Computed values

1. Sr8TiSb (P4/nmm): r2SCAN meta-GGA V/N 48.7 Å^3/atom
2. PdPt$_2$Cu$_2$ (Cmmm): r2SCAN meta-GGA ħω_p 6.42 eV, rms Fermi velocity ⟨v_F²⟩^(1/2) 5.53 ×10⁵ m/s, resistivity–mean free path product (ρλ) 7.60 ×10⁻¹⁶ Ω m², lowest plasma frequency ω$_p$ 4.80 eV, ω$_p$,max 7.47 eV, resistivity scaling figure of merit ρλ for the best axis 5.60 ×10⁻¹⁶ Ω m²
3. PdPtSe$_4$ (P2/m): r²SCAN+rVV10 Pd 4d PDOS at E$_F$ (states/eV/Pd atom) 0.35, Pt 5d PDOS at E$_F$ (states/eV/Pt atom) 0.18, Se 4p PDOS at E$_F$ (states/eV/Se atom) 0.30
4. La$_4$Al$_2$O (I4/mmm): mBEEF E$_{form}$ -1.05 eV per atom